Task: estimate the DFT (r2SCAN) result for GaNi₂P (P2₁/c).
Answer: electrons per atom (filled shells, Ni 3d) 8.8, band centre from the Fermi level (filled shells, Ni 3d) -2.73 eV, electrons per atom (filled shells, Ga 4s) 1.3, band centre from the Fermi level (filled shells, Ga 4s) -6.95 eV, electrons per atom (filled shells, Ga 4p) 2.2 and band centre from the Fermi level (filled shells, Ga 4p) -4.32 eV

Q: What does DFT (r2SCAN) give for Ba₂Rh₃Sn (R-3m)?
A: The electrons per atom (filled shells, Sn 5p) is 3.1 and the band centre from the Fermi level (filled shells, Sn 5p) is -2.83 eV.